At the r2SCAN+rVV10 level, SnIn2BiSe4 (P2/m) shows an interband part of Im ε(ω) at a photon energy of 3 eV of 15 and an interband part of Im ε(ω) at a photon energy of 5 eV of 4.5.

According to r2SCAN, Ga2Ru2LaB (P4/mmm) has a ρλ figure of merit along the worst transport axis of 34.7 ×10⁻¹⁶ Ω m².